According to DFT (PBE), SnPbSe2 (R-3m) has a volume of the conventional unit cell (hexagonal axes, 12 atoms) of 345.5 Å³ and a volume per atom of 28.79 Å³. At the DFT (PBEsol) level, ZrTiSi<sub>4</sub> (C2/m, monoclinic) shows a volume of the conventional unit cell of 364.3 Å³ and a number of formula units Z of 4. According to DFT (PBEsol), Hf3Ti2GeB8 (P-6m2) has a volume of the conventional unit cell (14 atoms) of 145.0 Å³ and a volume per atom of 10.36 Å³. According to SOGGA, Zn<sub>4</sub>S<sub>3</sub>Se (Pmm2, orthorhombic) has a volume of the conventional unit cell of 158.2 Å³, a number of formula units Z of 1 and a volume per atom of 19.77 Å³. According to DFT (PBEsol), Al<sub>3</sub>InAsSb<sub>3</sub> (Cm, monoclinic) has a volume of the conventional unit cell of 458.8 Å³ and a number of formula units Z of 2. According to hybrid DFT (HSE06), Pd<sub>5</sub>Zn (C2/m, monoclinic) has a volume of the conventional unit cell (Z = 2) of 176.8 Å³ and a volume per atom of 14.74 Å³. According to DFT (PBEsol), Na<sub>2</sub>MnSiSe<sub>4</sub> (P-4, tetragonal) has a volume of the conventional unit cell of 203.2 Å³ and a number of formula units Z of 1. At the MACE-MPA-0 (machine-learned potential) level, Pd2AuIn (P4/mmm) shows a volume of the conventional unit cell of 68.61 Å³, a number of formula units Z of 1 and a volume per atom of 17.15 Å³.